Calculated properties

| compound | space group | experiment | method | K0 [GPa] |
|---|---|---|---|---|
| Cu3LaAl2O6 | C2/m | - | SevenNet-l3i5 (machine-learned potential) | 136 |
| barium manganese carbonate | P63/m, no. 176 | - | r2SCAN+rVV10 | 80 |
| CdZnSSe | P3m1, no. 156 | - | PBEsol | 63 |
| pyrite iron disulphide | Pa-3, no. 205 | bulk modulus = 142.7 GPa (pyrite, single crystal, 298 K, adiabatic) | PBEsol | 183 |